{"formula": "hexagonal lanthanum oxide", "case": "germanium-on-lanthanum substitution", "xc": "HSE06", "net spin moment (charge +1) [μB]": 0, "net spin moment (charge -1) [μB]": 0, "net spin moment (charge -3) [μB]": 0}
{"formula": "C-type scandium oxide", "case": "magnesium–magnesium defect pair (Mg_Sc–Mg_Sc)", "xc": "HSE06", "remark": "the host may rearrange around Mg_Sc–Mg_Sc(+2)", "net spin moment (charge +2) [μB]": 2}
{"formula": "wurtzite GaN", "sg": "P63mc", "case": "Be on Ga's site next to Ca on Ga's site", "xc": "HSE06", "net spin moment (charge 0) [μB]": 0, "net spin moment (charge -1) [μB]": 1, "net spin moment (charge -2) [μB]": 0}
{"formula": "c-silicon", "case": "carbon–sulfur defect pair (C_i–S_Si)", "xc": "HSE06", "remark": "S_Si–C_i(0) can rearrange into a lower defect; S_Si–C_i(0) has rearranged away from the named sites; S_Si–C_i can rearrange into a lower defect", "net spin moment (charge 0) [μB]": 0}